DFT results

Task: estimate the r2SCAN+U+rVV10 result for Cl6 Li2 Mn1 Tl1 [P-1, No. 2].
Answer: effective density of valence states at 300 K 1.8e+19 per cm³, distance to the next valence band of its spin 0.91 eV and distance to the valence top of the other spin 0.62 eV

Task: estimate the r2SCAN+rVV10 result for Rb3 Sc1 Se6 U2 [C2/m, No. 12].
Answer: effective density of valence states at 300 K 3.5e+20 per cm³, distance to the next valence band of its spin 0.00 eV and distance to the valence top of the other spin 2.11 eV

Q: What does r²SCAN give for Eu3CmV4O16 [C222]?
A: The effective density of valence states at 300 K is 7.8e+20 per cm³, the distance to the next valence band of its spin is 0.00 eV and the distance to the valence top of the other spin is 0.72 eV.

Q: What does r2SCAN+U give for Li5NiMn2O8 [C2/m]?
A: The effective density of valence states at 300 K is 2.9e+19 per cm³, the distance to the next valence band of its spin is 0.03 eV and the distance to the valence top of the other spin is 0.15 eV.